{"compound": "P4/mmm MnAl(101) on P-3m1 SrMg2N2(10-11)", "method": "r2SCAN+rVV10", "shortest distance across [Å]": 1.90, "interface dipole [eV]": 1.98}
{"compound": "Ge(100)/InGaSb2(001) [zincblende (100)] interface", "method": "r2SCAN+rVV10", "shortest distance across [Å]": 2.43}
{"compound": "La2Sn2O7(100)/ZnO(11-20) interface", "method": "r2SCAN+rVV10", "shortest distance across [Å]": 1.84}
{"compound": "MnIr(110)/hexagonal CdS(10-10) interface", "method": "r2SCAN+rVV10", "shortest distance across [Å]": 2.33, "interface dipole [eV]": -0.03}
{"compound": "NdZn(110)/CuAlTe2(110) interface", "method": "r2SCAN+rVV10", "shortest distance across [Å]": 2.41, "interface dipole [eV]": -0.80}
{"compound": "Pd2Ge(10-11)/NaI(110) interface", "method": "r2SCAN+rVV10", "shortest distance across [Å]": 2.69, "interface dipole [eV]": 0.82}
{"compound": "ThN(100)/InGaAs2(001) [zincblende (100)] interface", "method": "r2SCAN+rVV10", "shortest distance across [Å]": 2.28, "interface dipole [eV]": -2.06}
{"compound": "R-3m PtCoO2(0001) on I41md NbP(001)", "method": "r2SCAN+rVV10", "shortest distance across [Å]": 2.54}
{"compound": "Cr(111)/Ti2GaC(0001) interface", "method": "r2SCAN+rVV10", "shortest distance across [Å]": 2.51}
{"compound": "P6/mmm YB2(10-11) on Fm-3m PbSe(100)", "method": "r2SCAN+rVV10", "shortest distance across [Å]": 2.08, "interface dipole [eV]": -0.620}
{"compound": "I41md NbP(001) on Fd-3m Si(111)", "method": "r2SCAN+rVV10", "shortest distance across [Å]": 2.54}
{"compound": "MgCu2(110)/BaSnO3(100) interface, fit 3", "method": "r2SCAN+rVV10", "shortest distance across [Å]": 2.01, "interface dipole [eV]": 0.114}
{"compound": "Ni2Si(100)/Ca2Al2O5(110) interface", "method": "r2SCAN+rVV10", "shortest distance across [Å]": 1.88, "interface dipole [eV]": 1.89}
{"compound": "hexagonal YSi2(11-20)/YSF(0001) interface", "method": "r2SCAN+rVV10", "shortest distance across [Å]": 2.21, "interface dipole [eV]": -0.61}
{"compound": "P6422 TaSi2(10-10) on F-43m CuBr(110)", "method": "r2SCAN+rVV10", "shortest distance across [Å]": 2.28, "interface dipole [eV]": -1.08}
{"compound": "AlInP2(001) [zincblende (100)]/AlAs(100) interface, fit 2", "method": "r2SCAN+rVV10", "shortest distance across [Å]": 2.40}
{"compound": "P4/mmm TiAlN2(001) [rock salt (100)] on Pnma Sb2Se3(101)", "method": "r2SCAN+rVV10", "shortest distance across [Å]": 2.59, "interface dipole [eV]": -2.92}
{"compound": "Nb5Se4(110)/Zr2N2S(10-10) interface", "method": "r2SCAN+rVV10", "shortest distance across [Å]": 1.97, "interface dipole [eV]": -0.38}
{"compound": "PaAs2(001)/Ga2AsP(001) [zincblende (100)] interface", "method": "r2SCAN+rVV10", "shortest distance across [Å]": 2.63, "interface dipole [eV]": -0.22}
{"compound": "Cmmm BiTi8O7(010) on Pnma PbBr2(001)", "method": "r2SCAN+rVV10", "shortest distance across [Å]": 2.67, "interface dipole [eV]": -0.304}
{"compound": "Ag(111)/CdP2(110) interface", "method": "r2SCAN+rVV10", "shortest distance across [Å]": 2.58, "interface dipole [eV]": 0.332}
{"compound": "Cu3TaSe4(110)/LaGaO3(100) interface", "method": "r2SCAN+rVV10", "shortest distance across [Å]": 1.95}
{"compound": "Pm-3m BaMoO3(100) on P-62m CaP(10-10)", "method": "r2SCAN+rVV10", "shortest distance across [Å]": 2.32, "interface dipole [eV]": 0.260}
{"compound": "TiAl3(112)/Sr3BiN(100) interface", "method": "r2SCAN+rVV10", "shortest distance across [Å]": 1.84, "interface dipole [eV]": 2.42}
{"compound": "P4/nmm TaMoN(001) on I41/a SrAu2O4(101)", "method": "r2SCAN+rVV10", "shortest distance across [Å]": 1.81, "interface dipole [eV]": -1.35}
{"compound": "La2BiO2(101)/CaPtO3(010) interface", "method": "r2SCAN+rVV10", "shortest distance across [Å]": 2.21, "interface dipole [eV]": -5.73}
{"compound": "orthorhombic perovskite BaTiO3(100)/SnSe2(0001) interface", "method": "r2SCAN+rVV10", "shortest distance across [Å]": 3.35}
{"compound": "P63/mmc MnAs(10-10) on F-43m ZnS(100)", "method": "r2SCAN+rVV10", "shortest distance across [Å]": 2.28, "interface dipole [eV]": -1.49}
{"compound": "Ir(110)/SnO2(110) interface, fit 2", "method": "r2SCAN+rVV10", "shortest distance across [Å]": 2.05, "interface dipole [eV]": -1.33}
{"compound": "ZnFe2O4(100)/MgAl2O4(100) interface", "method": "r2SCAN+rVV10", "shortest distance across [Å]": 1.89}
{"compound": "BaF2(111)/Si(111) interface, fit 3", "method": "r2SCAN+rVV10", "shortest distance across [Å]": 1.72}
{"compound": "Ag(111)/MoSe2(0001) interface, fit 2", "method": "r2SCAN+rVV10", "shortest distance across [Å]": 2.77, "interface dipole [eV]": 0.0687}